A two-dimensional structure of SbGaTe$_{3}$ [P2$_{1}$/m] (1L nanosheet) was studied in r2SCAN+D3(BJ), where its cleavage energy E$_{cl}$ equals 0.27 J m⁻².
A (010)-oriented surface of rubidium copper chloride Rb$_{3}$Cu$_{2}$Cl$_{7}$ [Ccce] (Cl-terminated, with Rb beneath, from the bulk band edges) was studied in HSE06 hybrid DFT, where its surface ionisation energy equals 6.03 eV.